Calculated properties

r²SCAN linear response gives gupeiite (triiron silicide) (transition: Curie) a TC^MFA (linear response) of 1592 K, a θCW (linear response) of 1576 K and a spin-wave bandwidth (linear response) of 793 meV.